At the r²SCAN level, Sc7Sb (space group Fm-3m) shows a modulus of rigidity of 30.4 GPa, an E-modulus of 78.1 GPa, a Poisson's coefficient ν of 0.29, a mass density of 3.78 g/cm³, a bulk modulus B of 60.6 GPa and an A^U of 1.9.

According to r2SCAN+rVV10, TiVCoAl (space group F-43m, cubic) has an atomic volume of 13.5 A^3/atom.

At the r2SCAN + SOC level, conduction-band electrons in BaAg<sub>2</sub>SiTe<sub>2</sub>Se<sub>2</sub> (space group C2, monoclinic) (remark: The undoped crystal's own electrons and holes change the coefficient by 10 μV/K or more up to 10¹⁸ per cm³ at 600 K and up to 10¹⁹ at 900 K, and the second set's often at heavier doping and lower temperature too. Those values hang on the gap, and on giving electrons and holes the same relaxation time. r2SCAN usually makes a gap too narrow. HSE06 gives these bands a gap of 0.93 eV) shows a (PF/τ)_max (300 K, abs(S) ≥ 100 μV/K) of 2.7 ×10¹⁰ W/(m K² s), a (PF/τ)_max (600 K, abs(S) ≥ 100 μV/K) of 7.5 ×10¹⁰ W/(m K² s) and a (PF/τ)_max (900 K, abs(S) ≥ 100 μV/K) of 20 ×10¹⁰ W/(m K² s).

At the r²SCAN level, Sc<sub>3</sub>PdPt<sub>2</sub> (space group P4/mmm, tetragonal) shows an average Bader volume per Sc atom of 10.3 Å³, an average Bader volume per Pd atom of 24.3 Å³ and an average Bader volume per Pt atom of 25.7 Å³.

According to r2SCAN+U, BaFe<sub>2</sub>Nb<sub>2</sub>(PO<sub>4</sub>)<sub>6</sub> (space group P2<sub>1</sub>/c, monoclinic) has an EFG tensor eigenvalue V<sub>zz</sub> for Ba of -26.3 ×10²¹ V/m², an electric field gradient asymmetry η at the barium nucleus of 0.03, a Ba NQCC (absolute value) of 150 MHz, a highest zero-field quadrupole resonance frequency of the Ba nuclei of 75.0 MHz, an EFG tensor eigenvalue V<sub>zz</sub> for Fe of -0.55 ×10²¹ V/m² and an electric field gradient asymmetry η at the iron nucleus of 0.70.

At the r2SCAN+rVV10 level, K<sub>3</sub>Pr<sub>2</sub>YS<sub>6</sub> (space group C2/m, monoclinic) shows a number of electrons in occupied 3p states per K atom of 6.0, a VBM-referenced center of mass of the occupied K 3p partial DOS of -12.59 eV, a number of electrons in occupied 5d states per Pr atom of 1.8, a number of electrons in occupied 4d states per Y atom of 1.7, a number of electrons in occupied 3p states per S atom of 4.9 and a VBM-referenced center of mass of the occupied S 3p partial DOS of -1.26 eV.

According to r2SCAN with HSE06 band edges, F vacancy in BaAgSeF (space group P4/nmm) (in the growth that favours it most) has a formation energy for E<sub>F</sub> in the middle of the band gap of 1.29 eV.

At the r2SCAN+U level, Bi2Fe2O7 (space group Fd-3m) shows a magnitude of the Fe spin magnetic moment with spin-orbit coupling of 3.61 Bohr magnetons and a net μ<sub>spin</sub> (SOC) of 7.99 μB per formula unit.

At the r²SCAN level, Fe2B7 (space group Pbam) shows a calculated band-gap energy of 0.00 eV.

At the r2SCAN+rVV10 level, WMo<sub>3</sub>Te<sub>2</sub>Se<sub>6</sub> (space group P3m1, trigonal) (calculated at 300 K) shows a lattice thermal conductivity along the a axis of 40 W/(m K), a phonon thermal conductivity along b of 40 W/(m K) and a LTC along the c-axis of 1.2 W/(m K).

According to HSE, hcp cobalt (space group P6<sub>3</sub>/mmc, hexagonal) (remark: doubtful: it relaxed to a cell whose proportions differ from the given one's by over 8%; without LO-TO splitting) has a top zone-centre optical mode of 259 cm^-1.

According to r²SCAN, MgAl<sub>3</sub> (11-21) (space group P3m1, trigonal) has a surface energy per unit area of 0.87 J/m^2.

At the r2SCAN+rVV10 level, Sr<sub>4</sub>BiI<sub>5</sub> (space group C2/m, monoclinic) shows an enthalpy of formation of -1.76 eV/atom.

According to r²SCAN, Mn<sub>2</sub>FeAl (space group Pmmm, orthorhombic) has an incompressibility of 96 GPa.

According to r²SCAN, UMn5P3 (space group Pnma) has an average Bader volume per U atom of 19.2 Å³, an average Bader volume per Mn atom of 11.1 Å³ and an average Bader volume per P atom of 17.1 Å³.

At the r²SCAN level, Y<sub>2</sub>Co<sub>5</sub>Ga<sub>2</sub> (space group R-3m, rhombohedral) shows an ω<sub>p</sub> of 2.09 eV, a Fermi velocity v<sub>F</sub> (rms) of 2.06 ×10⁵ m/s, a ρ·λ of 26.2 ×10⁻¹⁶ Ω m², a lowest free-carrier plasma energy of 1.85 eV, a largest intraband plasma frequency of 2.50 eV and an electrical resistivity times electron mean free path (ρ·λ) for transport along the best axis of 19.7 ×10⁻¹⁶ Ω m².